Within DFT-r2SCAN, Hf$_{10}$Si$_7$ in P-31m, No. 162 is found to have a cell volume of 307.0 Å³ and a number of formula units Z of 1.

Within DFT-r2SCAN, tetragonal Tb2AgTl in P4/mmm is found to have a cell volume of 102.1 Å³ and a number of formula units Z of 1.

Within MACE-MPA-0+D3(BJ) (machine-learned potential), α-berlinite (aluminium phosphate) is found to have a cell volume of 233.1 Å³ and a number of formula units Z of 3.

BRe$_2$ in I4/mcm, No. 140 was studied in PET-OMAD-S (machine-learned potential), where its cell volume (12 atoms) equals 136.9 Å³.

Hf19N18 in R-3 was studied in DFT-r2SCAN, where its cell volume (hexagonal axes, 111 atoms) equals 1320 Å³.

Within PET-OMat-S (machine-learned potential), pyrite-type germania is found to have a cell volume of 108.4 Å³ and a number of formula units Z of 4.

Sr4Te3 in C2/m was studied in DFT-r2SCAN, where its cell volume equals 580.1 Å³, its number of formula units Z equals 2 and its volume per atom equals 41.44 Å³.

carbon dioxide in P6$_4$22, No. 181 was studied in PW91, where its cell volume (9 atoms) equals 74.90 Å³ and its volume per atom equals 8.322 Å³.

AsGe$_3$MoRe in Cm, No. 8 was studied in DFT-r2SCAN, where its cell volume equals 197.8 Å³ and its number of atoms in the cell equals 12.

HHfISe in Cm, No. 8 was studied in rVV10, where its cell volume (8 atoms) equals 168.8 Å³.

PbCd5Se6 in C2/m was studied in DFT-PBEsol, where its cell volume (24 atoms) equals 556.6 Å³.

Within DFT-PBEsol, Y2SbO2 in I4/mmm is found to have a cell volume of 190.5 Å³, a number of atoms in the cell of 10 and a volume per atom of 19.05 Å³.

CNb$_2$Si in R-3m, No. 166 was studied in DFT-r2SCAN, where its cell volume (hexagonal axes) equals 170.4 Å³ and its number of atoms in the cell equals 12.

Within WC, CdMg$_4$S$_3$Te$_2$ in Imm2, No. 44 is found to have a cell volume (20 atoms) of 540.9 Å³.

Within PET-OMAD-S (machine-learned potential), NbP in I41md is found to have a cell volume of 124.6 Å³, a number of atoms in the cell of 8 and a volume per atom of 15.58 Å³.

Within DFT-r2SCAN, CsLiS in P4/nmm, No. 129 is found to have a cell volume (Z = 2) of 156.6 Å³.